DFT results

Sr$_2$MgSn [Fm$\bar{3}$m] | r2SCAN | total DOS at the Fermi energy calculated with SOC 0.27 per eV per atom
Ca$_2$VO$_3$ [P$\bar{3}$m1] | r²SCAN+U | C11 258 GPa | C12 74.5 GPa | C13 81.3 GPa | C33 242 GPa | C44 104 GPa | C14 17.8 GPa
glassy Al$_{0.55}$Zr$_{0.28}$Hf$_{0.17}$O$_{0.92}$N$_{0.54}$ | r²SCAN+rVV10 (remark: a learned potential made the glass) | density (d) 5.256 g/cm³ | Young's modulus 169.182 GPa | avg. CN of cations 5.065 | average bond length 2.006 Å | formation energy relative to the pure elements -2.659 eV atom⁻¹
glassy S$_{35.5}$Te$_{35.5}$Ge$_{24}$As$_5$ | HSE06 (remark: a learned potential made the glass) | calculated bandgap energy with band tails omitted 1.840 eV
CsNaZnS$_2$ [C2/c] | r2SCAN | static relative permittivity 9.2
Cs2HfF4Br2 [C2/m] | r2SCAN | a-axis length 14.35 Å | b lattice parameter 6.448 Å | cell parameter along the c axis 5.504 Å | theoretical density 4.439 g/cm³ | nearest-neighbor distance averaged over all atoms 2.360 Å | β angle of the conventional unit cell 92.06 deg
RbCsCaH$_4$ [I4mm] | PBEsol | harmonic average of the effective mass of holes over crystal directions 1.042 m₀ | isotropic shear modulus μ (Hill approximation) 12.09 GPa | isotropic Young's modulus in the Voigt–Reuss–Hill (VRH) scheme 29.58 GPa | elastic tensor component C$_{11}$ 40.53 GPa | elastic tensor component C$_{12}$ 8.13 GPa
Ba5(BO3)3F [Pnma] | r2SCAN | formation energy per atom -3.14 eV atom⁻¹
Fm-3m ZrN(100) on P63mc CdSe(11-20) | r²SCAN+rVV10 (remark: this method failed a lab check: work of separation) | work of separation per unit area 0.90 J m-2
SmCoAsO [P4/nmm] | r2SCAN | formation energy per atom -1.95 eV atom⁻¹
MnCo$_8$ [I4/mmm] | r2SCAN | calculated VBM–CBM gap 0.00 eV
Cs2MnZr3O8 [R3m] | r²SCAN+U | 2p-projected electron count per O site in the occupied bands 5.0 | DOS-weighted average of E − E$_{VBM}$ over occupied O 2p states -3.06 eV
VAu$_2$ [Cmcm] | PBEsol (remark: doubtful: the cells may differ in a second way, such as a distortion that only some of them made, so their differences needn't come from the stated change) | DOS near E$_F$ (about ±0.4 eV) 0.935 states/eV per atom
CoNiAl2 [P4/mmm] | r²SCAN+SOC | orbital contribution to the Co magnetic moment with spins oriented along the c axis 0.030 μ_B | orbital contribution to the Ni magnetic moment with spins oriented along the c axis 0.010 μ_B | orbital magnetic moment of cobalt with spins along the a axis 0.030 μ_B | orbital magnetic moment of nickel with spins along the a axis 0.005 μ_B
LiNiMnO$_4$ [Imma] | Boltzmann equation in r²SCAN+U | κ$_C$/(κ$_P$ + κ$_C$) at T = 300 K (r2SCAN+U phonon BTE) 1.80 % | average phonon linewidth-to-frequency ratio at 300 K from the Boltzmann transport equation with r2SCAN+U 0.79 %
Mn$_5$(HAsO$_4$)$_2$(AsO$_4$)$_2$·4H$_2$O [C2/c] | r²SCAN+U | shear modulus 33 GPa | Young's modulus 86 GPa